Calculated properties

HSE06 with spin–orbit coupling run on LaTaS4 [I41/amd], free carriers (electrons) finished: Seebeck coefficient S at T = 600 K and doping concentration 1e+18 cm⁻³ = -542 uV/K, Seebeck coefficient S at T = 600 K and doping concentration 1e+19 cm⁻³ = -346 uV/K, Seebeck coefficient S at T = 600 K and doping concentration 1e+20 cm⁻³ = -165 uV/K, Seebeck coefficient S at T = 600 K and doping concentration 1e+21 cm⁻³ = -46 uV/K
r2SCAN with spin–orbit coupling run on anti-CdCl2-type Cs2O, free carriers (electrons) finished: Seebeck coefficient S at T = 600 K and doping concentration 1e+18 cm⁻³ = -460 uV/K, Seebeck coefficient S at T = 600 K and doping concentration 1e+19 cm⁻³ = -266 uV/K, Seebeck coefficient S at T = 600 K and doping concentration 1e+20 cm⁻³ = -102 uV/K
r2SCAN with spin–orbit coupling run on TlBr2 [Pnna], valence-band holes finished: Seebeck coefficient S at T = 600 K and doping concentration 1e+18 cm⁻³ = 724 uV/K, Seebeck coefficient S at T = 600 K and doping concentration 1e+19 cm⁻³ = 526 uV/K, Seebeck coefficient S at T = 600 K and doping concentration 1e+20 cm⁻³ = 328 uV/K, Seebeck coefficient S at T = 600 K and doping concentration 1e+21 cm⁻³ = 129 uV/K
r2SCAN with spin–orbit coupling run on NaPb2IO6 [P21/c], valence-band holes finished: Seebeck coefficient S at T = 600 K and doping concentration 1e+18 cm⁻³ = 769 uV/K, Seebeck coefficient S at T = 600 K and doping concentration 1e+19 cm⁻³ = 570 uV/K, Seebeck coefficient S at T = 600 K and doping concentration 1e+20 cm⁻³ = 372 uV/K, Seebeck coefficient S at T = 600 K and doping concentration 1e+21 cm⁻³ = 177 uV/K
HSE06 with spin–orbit coupling run on AgIn3Se5 [P1], free carriers (electrons) finished: Seebeck coefficient S at T = 600 K and doping concentration 1e+18 cm⁻³ = -330 uV/K, Seebeck coefficient S at T = 600 K and doping concentration 1e+19 cm⁻³ = -152 uV/K, Seebeck coefficient S at T = 600 K and doping concentration 1e+20 cm⁻³ = -48 uV/K
r2SCAN with spin–orbit coupling run on Cu2B2SeS3 [C2], free carriers (electrons) finished: Seebeck coefficient S at T = 600 K and doping concentration 1e+18 cm⁻³ = -521 uV/K, Seebeck coefficient S at T = 600 K and doping concentration 1e+19 cm⁻³ = -328 uV/K, Seebeck coefficient S at T = 600 K and doping concentration 1e+20 cm⁻³ = -170 uV/K, Seebeck coefficient S at T = 600 K and doping concentration 1e+21 cm⁻³ = -70 uV/K
HSE06 with spin–orbit coupling run on K2PdF4 [C2/m], electrons (remark: The electrons are so heavy that they may hop rather than move in bands, which the calculation assumes) finished: Seebeck coefficient S at T = 600 K and doping concentration 1e+18 cm⁻³ = -819 uV/K, Seebeck coefficient S at T = 600 K and doping concentration 1e+19 cm⁻³ = -620 uV/K, Seebeck coefficient S at T = 600 K and doping concentration 1e+20 cm⁻³ = -422 uV/K, Seebeck coefficient S at T = 600 K and doping concentration 1e+21 cm⁻³ = -221 uV/K
r2SCAN with spin–orbit coupling run on C16H11Cl4CsO6 [P-1], holes (remark: The holes are so heavy that they may hop rather than move in bands, which the calculation assumes) finished: Seebeck coefficient S at T = 600 K and doping concentration 1e+18 cm⁻³ = 750 uV/K, Seebeck coefficient S at T = 600 K and doping concentration 1e+19 cm⁻³ = 552 uV/K, Seebeck coefficient S at T = 600 K and doping concentration 1e+20 cm⁻³ = 353 uV/K, Seebeck coefficient S at T = 600 K and doping concentration 1e+21 cm⁻³ = 145 uV/K
HSE06 with spin–orbit coupling run on Y2MgF8 [C2/m], holes (remark: The holes are so heavy that they may hop rather than move in bands, which the calculation assumes) finished: Seebeck coefficient S at T = 600 K and doping concentration 1e+18 cm⁻³ = 844 uV/K, Seebeck coefficient S at T = 600 K and doping concentration 1e+19 cm⁻³ = 646 uV/K, Seebeck coefficient S at T = 600 K and doping concentration 1e+20 cm⁻³ = 447 uV/K, Seebeck coefficient S at T = 600 K and doping concentration 1e+21 cm⁻³ = 247 uV/K
r2SCAN with spin–orbit coupling run on SrCaO2 [I41/amd], free carriers (electrons) finished: Seebeck coefficient S at T = 600 K and doping concentration 1e+18 cm⁻³ = -596 uV/K, Seebeck coefficient S at T = 600 K and doping concentration 1e+19 cm⁻³ = -400 uV/K, Seebeck coefficient S at T = 600 K and doping concentration 1e+20 cm⁻³ = -219 uV/K, Seebeck coefficient S at T = 600 K and doping concentration 1e+21 cm⁻³ = -76 uV/K
r2SCAN with spin–orbit coupling run on BaBi2O4 [R-3m], valence-band holes finished: Seebeck coefficient S at T = 600 K and doping concentration 1e+18 cm⁻³ = 737 uV/K, Seebeck coefficient S at T = 600 K and doping concentration 1e+19 cm⁻³ = 538 uV/K, Seebeck coefficient S at T = 600 K and doping concentration 1e+20 cm⁻³ = 340 uV/K, Seebeck coefficient S at T = 600 K and doping concentration 1e+21 cm⁻³ = 146 uV/K
r2SCAN with spin–orbit coupling run on ScAgGe [P-62m], electrons (remark: The undoped crystal's own electrons and holes change the coefficient by 10 μV/K or more up to 10²¹ per cm³ at 300 K, up to 10²¹ at 600 K and up to 10²¹ at 900 K, and the second set's often at heavier doping and lower temperature too. Those values, of which some even have their sign reversed, hang on the overlap, and on giving electrons and holes the same relaxation time. r2SCAN can close a real gap. HSE06 gives these bands no gap) finished: Seebeck coefficient S at T = 600 K and doping concentration 1e+18 cm⁻³ = -3 uV/K, Seebeck coefficient S at T = 600 K and doping concentration 1e+19 cm⁻³ = -3 uV/K, Seebeck coefficient S at T = 600 K and doping concentration 1e+20 cm⁻³ = -7 uV/K, Seebeck coefficient S at T = 600 K and doping concentration 1e+21 cm⁻³ = -24 uV/K
HSE06 with spin–orbit coupling run on Sr2AgAuO4 [C2/m], valence-band holes finished: Seebeck coefficient S at T = 600 K and doping concentration 1e+18 cm⁻³ = 725 uV/K, Seebeck coefficient S at T = 600 K and doping concentration 1e+19 cm⁻³ = 527 uV/K, Seebeck coefficient S at T = 600 K and doping concentration 1e+20 cm⁻³ = 330 uV/K, Seebeck coefficient S at T = 600 K and doping concentration 1e+21 cm⁻³ = 145 uV/K
r2SCAN with spin–orbit coupling run on Mo2Sb2O11 [R-3m], free carriers (electrons) finished: Seebeck coefficient S at T = 600 K and doping concentration 1e+18 cm⁻³ = -642 uV/K, Seebeck coefficient S at T = 600 K and doping concentration 1e+19 cm⁻³ = -444 uV/K, Seebeck coefficient S at T = 600 K and doping concentration 1e+20 cm⁻³ = -252 uV/K, Seebeck coefficient S at T = 600 K and doping concentration 1e+21 cm⁻³ = -112 uV/K
HSE06 with spin–orbit coupling run on SrSc2O4 [Cmcm], free carriers (electrons) finished: Seebeck coefficient S at T = 600 K and doping concentration 1e+18 cm⁻³ = -554 uV/K, Seebeck coefficient S at T = 600 K and doping concentration 1e+19 cm⁻³ = -357 uV/K, Seebeck coefficient S at T = 600 K and doping concentration 1e+20 cm⁻³ = -172 uV/K, Seebeck coefficient S at T = 600 K and doping concentration 1e+21 cm⁻³ = -52 uV/K
HSE06 with spin–orbit coupling run on Na2Al(OH)4Cl [P4/nmm], holes finished: Seebeck coefficient S at T = 600 K and doping concentration 1e+18 cm⁻³ = 766 uV/K, Seebeck coefficient S at T = 600 K and doping concentration 1e+19 cm⁻³ = 568 uV/K, Seebeck coefficient S at T = 600 K and doping concentration 1e+20 cm⁻³ = 370 uV/K, Seebeck coefficient S at T = 600 K and doping concentration 1e+21 cm⁻³ = 175 uV/K
HSE06 with spin–orbit coupling run on BaGe2O5 [Cmce], valence-band holes finished: Seebeck coefficient S at T = 600 K and doping concentration 1e+18 cm⁻³ = 734 uV/K, Seebeck coefficient S at T = 600 K and doping concentration 1e+19 cm⁻³ = 536 uV/K, Seebeck coefficient S at T = 600 K and doping concentration 1e+20 cm⁻³ = 338 uV/K, Seebeck coefficient S at T = 600 K and doping concentration 1e+21 cm⁻³ = 148 uV/K
HSE06 with spin–orbit coupling run on Ba2ScInS5 [Cmc21], valence-band holes finished: Seebeck coefficient S at T = 600 K and doping concentration 1e+18 cm⁻³ = 684 uV/K, Seebeck coefficient S at T = 600 K and doping concentration 1e+19 cm⁻³ = 486 uV/K, Seebeck coefficient S at T = 600 K and doping concentration 1e+20 cm⁻³ = 294 uV/K, Seebeck coefficient S at T = 600 K and doping concentration 1e+21 cm⁻³ = 130 uV/K
HSE06 with spin–orbit coupling run on Li4TiO4 [Cmcm], holes finished: Seebeck coefficient S at T = 600 K and doping concentration 1e+18 cm⁻³ = 844 uV/K, Seebeck coefficient S at T = 600 K and doping concentration 1e+19 cm⁻³ = 646 uV/K, Seebeck coefficient S at T = 600 K and doping concentration 1e+20 cm⁻³ = 448 uV/K, Seebeck coefficient S at T = 600 K and doping concentration 1e+21 cm⁻³ = 254 uV/K
r2SCAN with spin–orbit coupling run on chalcopyrite AgInTe2, free carriers (electrons) (remark: The undoped crystal's own electrons and holes change the coefficient by 10 μV/K or more up to 10¹⁸ per cm³ at 900 K, and the second set's often at heavier doping and lower temperature too. Those values hang on the gap, and on giving electrons and holes the same relaxation time. r2SCAN usually makes a gap too narrow. HSE06 gives these bands a gap of 0.79 eV) finished: Seebeck coefficient S at T = 600 K and doping concentration 1e+18 cm⁻³ = -242 uV/K, Seebeck coefficient S at T = 600 K and doping concentration 1e+19 cm⁻³ = -102 uV/K
HSE06 with spin–orbit coupling run on CaRh2Ge2 [I4/mmm], free carriers (electrons) finished: Seebeck coefficient S at T = 600 K and doping concentration 1e+18 cm⁻³ = 1 uV/K, Seebeck coefficient S at T = 600 K and doping concentration 1e+19 cm⁻³ = 1 uV/K, Seebeck coefficient S at T = 600 K and doping concentration 1e+20 cm⁻³ = 1 uV/K, Seebeck coefficient S at T = 600 K and doping concentration 1e+21 cm⁻³ = 1 uV/K
r2SCAN with spin–orbit coupling run on BaCO3 [R3m], free carriers (electrons) finished: Seebeck coefficient S at T = 600 K and doping concentration 1e+18 cm⁻³ = -645 uV/K, Seebeck coefficient S at T = 600 K and doping concentration 1e+19 cm⁻³ = -447 uV/K, Seebeck coefficient S at T = 600 K and doping concentration 1e+20 cm⁻³ = -254 uV/K, Seebeck coefficient S at T = 600 K and doping concentration 1e+21 cm⁻³ = -98 uV/K
HSE06 with spin–orbit coupling run on Ba2SrSc2O6 [I4/mmm], valence-band holes finished: Seebeck coefficient S at T = 600 K and doping concentration 1e+18 cm⁻³ = 633 uV/K, Seebeck coefficient S at T = 600 K and doping concentration 1e+19 cm⁻³ = 435 uV/K, Seebeck coefficient S at T = 600 K and doping concentration 1e+20 cm⁻³ = 240 uV/K, Seebeck coefficient S at T = 600 K and doping concentration 1e+21 cm⁻³ = 94 uV/K
HSE06 with spin–orbit coupling run on Ba2SrS3 [P-3m1], electrons finished: Seebeck coefficient S at T = 600 K and doping concentration 1e+18 cm⁻³ = -590 uV/K, Seebeck coefficient S at T = 600 K and doping concentration 1e+19 cm⁻³ = -392 uV/K, Seebeck coefficient S at T = 600 K and doping concentration 1e+20 cm⁻³ = -202 uV/K, Seebeck coefficient S at T = 600 K and doping concentration 1e+21 cm⁻³ = -61 uV/K